First-principles data

| formula | symmetry | method | result |
|---|---|---|---|
| PtI2Cl2 | No. 65 | r²SCAN+rVV10 | elastic constant C44 20.8 GPa; elastic constant C55 10.7 GPa; elastic constant C66 9.8 GPa |
| HfTa3Ni2 intermetallic | No. 42 | r²SCAN | elastic constant C11 339 GPa; elastic constant C12 141 GPa; elastic constant C13 128 GPa; elastic constant C22 279 GPa; elastic constant C23 217 GPa; elastic constant C33 269 GPa |
| V8Cr2Co intermetallic | No. 12 | r²SCAN | elastic constant C44 72.5 GPa; elastic constant C55 107 GPa; elastic constant C66 81.0 GPa; elastic constant C15 21.6 GPa; elastic constant C25 -32.3 GPa; elastic constant C35 11.7 GPa |
| Y2CoNiSn4 | Pm | r²SCAN | elastic constant C46 2.1 GPa |
| ErNiGa2 intermetallic | No. 63 | r²SCAN | elastic constant C44 65.5 GPa; elastic constant C55 105 GPa; elastic constant C66 48.9 GPa |
| Sr2Ir4InGe3 | P-4m2 | r²SCAN | elastic constant C11 187 GPa; elastic constant C12 99.3 GPa; elastic constant C13 107 GPa; elastic constant C33 191 GPa; elastic constant C44 50.1 GPa; elastic constant C66 60.7 GPa |
| Mn4Co3 intermetallic | No. 148 | r²SCAN | elastic constant C15 20.5 GPa |
| TiV2Al4 | I4/mmm | r²SCAN | elastic constant C11 239 GPa; elastic constant C12 111 GPa; elastic constant C13 65.8 GPa; elastic constant C33 269 GPa; elastic constant C44 99.3 GPa; elastic constant C66 137 GPa |
| barium terbium palladium oxide (BaTb2PdO5) | No. 127 | r²SCAN | elastic constant C11 222 GPa; elastic constant C12 121 GPa; elastic constant C13 88.7 GPa; elastic constant C33 295 GPa; elastic constant C44 64.9 GPa; elastic constant C66 83.1 GPa |
| SnZnP2O7 | No. 2 | r²SCAN | elastic constant C24 -17.6 GPa; elastic constant C25 -0.3 GPa; elastic constant C26 -6.6 GPa; elastic constant C34 13.5 GPa; elastic constant C35 6.0 GPa; elastic constant C36 -4.3 GPa |
| CaTiO5P | No. 15 | r²SCAN+U | elastic constant C44 40.3 GPa; elastic constant C55 69.1 GPa; elastic constant C66 27.0 GPa; elastic constant C15 26.3 GPa; elastic constant C25 -0.2 GPa; elastic constant C35 -22.2 GPa |
| Rb3VCl6 | C2/c | r²SCAN+U+rVV10 | elastic constant C46 -0.3 GPa |
| SrRhPdAl5 intermetallic | No. 44 | r²SCAN | elastic constant C11 123 GPa; elastic constant C12 56.7 GPa; elastic constant C13 48.8 GPa; elastic constant C22 155 GPa; elastic constant C23 60.3 GPa; elastic constant C33 118 GPa |
| strontium lanthanum yttrium sulfide (SrLa2YS4) | No. 10 | r²SCAN | elastic constant C46 25.0 GPa |
| ordered SrTe0.5Se0.5 | No. 160 | r²SCAN+rVV10 | elastic constant C11 67.1 GPa; elastic constant C12 25.9 GPa; elastic constant C13 22.7 GPa; elastic constant C33 87.1 GPa; elastic constant C44 24.7 GPa; elastic constant C14 -2.9 GPa |
| tantalum iron phosphide (TaFe6P4) | No. 187 | r²SCAN | elastic constant C11 270 GPa; elastic constant C12 71.8 GPa; elastic constant C13 103 GPa; elastic constant C33 323 GPa; elastic constant C44 100 GPa |
| bismuth indium oxide (Bi3InO6) | No. 148 | r²SCAN | elastic constant C11 115 GPa; elastic constant C12 43.6 GPa; elastic constant C13 49.6 GPa; elastic constant C33 108 GPa; elastic constant C44 31.7 GPa; elastic constant C14 -4.4 GPa |
| La8Al intermetallic | No. 139 | r²SCAN | elastic constant C11 47.3 GPa; elastic constant C12 19.1 GPa; elastic constant C13 17.5 GPa; elastic constant C33 45.0 GPa; elastic constant C44 20.8 GPa; elastic constant C66 4.3 GPa |
| FePrGe2O7 | No. 14 | r²SCAN+U | elastic constant C46 -3.3 GPa |
| LaYPt2 intermetallic | No. 38 | r²SCAN | elastic constant C11 132 GPa; elastic constant C12 85.4 GPa; elastic constant C13 92.7 GPa; elastic constant C22 126 GPa; elastic constant C23 68.2 GPa; elastic constant C33 147 GPa |
| lithium tetrahydroberyllate | No. 14 | r²SCAN | elastic constant C11 57.2 GPa; elastic constant C12 11.3 GPa; elastic constant C13 12.5 GPa; elastic constant C22 66.1 GPa; elastic constant C23 24.9 GPa; elastic constant C33 46.7 GPa |
| Sc9HfZr2 | P4/mmm | r²SCAN | elastic constant C11 86.9 GPa; elastic constant C12 45.2 GPa; elastic constant C13 53.3 GPa; elastic constant C33 83.7 GPa; elastic constant C44 37.7 GPa; elastic constant C66 44.7 GPa |
| TaPd2Zn | P4/mmm | r²SCAN | elastic constant C11 311 GPa; elastic constant C12 109 GPa; elastic constant C13 156 GPa; elastic constant C33 237 GPa; elastic constant C44 108 GPa; elastic constant C66 47.2 GPa |
| calcium vanadium fluoride (CaVF4) | No. 109 | r²SCAN+U | elastic constant C11 170 GPa; elastic constant C12 8.6 GPa; elastic constant C13 68.9 GPa; elastic constant C33 154 GPa; elastic constant C44 26.6 GPa; elastic constant C66 4.3 GPa |